First-principles data

Task: estimate the MACE-MPA-0 (machine-learned potential) result for AuAgCd2 (space group Fm-3m).
Answer: cell volume 309.3 Å³ and number of formula units Z 4

Task: estimate the DFT (PBEsol) result for CsZn2BO3Cl2 (space group R32, #155).
Answer: volume of the conventional unit cell (hexagonal axes) 612.8 Å³ and number of formula units Z 3

Task: estimate the DFT (r2SCAN) result for CaZr(PO4)2 (space group C2/m, #12).
Answer: conventional cell volume (24 atoms) 315.8 Å³

Task: estimate the SevenNet-l3i5 (machine-learned potential) result for InGaAlAs3 (space group P3m1, #156).
Answer: unit cell volume 154.1 Å³ and number of atoms in the cell 6

Task: estimate the AM05+U result for HfO2 (space group P3121, #152).
Answer: conventional cell volume 219.2 Å³ and number of atoms in the cell 9

Task: estimate the PET-OMat-S (machine-learned potential) result for NbWMoSi6 (space group Fmm2, #42).
Answer: unit-cell volume (Z = 4) 504.0 Å³

Q: What does rigid-ion Morse (force field) give for pseudobrookite MgTi2O5?
A: The volume of the conventional unit cell is 372.7 Å³ and the number of atoms in the cell is 32.

Task: estimate the DFT (r2SCAN) result for stolzite (PbWO4).
Answer: unit-cell volume (Z = 4) 362.3 Å³

Q: What does HSE06+D3(BJ) give for C14H12Ag2F6N4S4 (space group P-1, #2) (remark: doubtful: the cell isn't fully relaxed)?
A: The volume of the conventional unit cell (42 atoms) is 539.9 Å³.

Q: What does DFT (r2SCAN) give for Sr6TiMnSn2O14 (space group Amm2, #38)?
A: The unit cell volume is 641.3 Å³, the number of atoms in the cell is 48 and the volume per atom is 13.36 Å³.

Task: estimate the hybrid DFT (HSE06) result for BaTiO3 (space group Amm2).
Answer: unit cell volume (10 atoms) 129.5 Å³

Task: estimate the PET-OMAD-S (machine-learned potential) result for LaCuOS (space group P4/nmm).
Answer: conventional cell volume (8 atoms) 130.6 Å³ and volume per atom 16.32 Å³

Q: What does DFT (PBE) give for Tb2Co2NiSi4 (space group Cmce, #64)?
A: The volume of the conventional unit cell is 538.9 Å³, the number of atoms in the cell is 36 and the volume per atom is 14.97 Å³.

Q: What does r2SCAN+rVV10 give for Tl2Pt3Se4 (space group Immm, #71)?
A: The cell volume (Z = 2) is 414.4 Å³.

Q: What does r2SCAN+rVV10 give for CsY4Bi3Te2 (space group R-3m, #166)?
A: The cell volume V (hexagonal axes, 30 atoms) is 1026 Å³ and the volume per atom is 34.19 Å³.

Q: What does r2SCAN+rVV10 give for KVCl6 (space group R-3, #148)?
A: The cell volume (hexagonal axes) is 578.6 Å³, the number of formula units Z is 3 and the volume per atom is 24.11 Å³.

Q: What does DFT (PBE) give for Sr2ScPaO6 (space group P21/c, #14)?
A: The cell volume V is 296.4 Å³ and the number of formula units Z is 2.

Task: estimate the DFT (PBEsol) result for Ca4SbBr5 (space group C2/m, #12).
Answer: volume of the unit cell (20 atoms) 648.7 Å³ and volume per atom 32.44 Å³

Task: estimate the DFT (PBEsol) result for ScAu2Cd (space group Fm-3m).
Answer: unit cell volume 293.6 Å³, number of formula units Z 4 and volume per atom 18.35 Å³

Task: estimate the DFT (PBEsol) result for TaNbO4 (space group Pmn21, #31).
Answer: unit cell volume 140.2 Å³ and number of formula units Z 2

Q: What does r2SCAN+D4 give for Hg2TaOF5 (space group Amm2, #38)?
A: The volume of the unit cell (18 atoms) is 334.1 Å³.

Q: What does DFT (PBEsol) give for Ag2HgSiSe2Te2 (space group Pm, #6)?
A: The unit cell volume (Z = 2) is 443.2 Å³.

Q: What does DFT (r2SCAN) give for Bi2ScIn3N6 (space group C2, #5)?
A: The conventional cell volume is 334.8 Å³, the number of atoms in the cell is 24 and the volume per atom is 13.95 Å³.

Task: estimate the r2SCAN+D3(BJ) result for SnPt4S10 (space group C2/m).
Answer: unit-cell volume 594.2 Å³ and number of atoms in the cell 30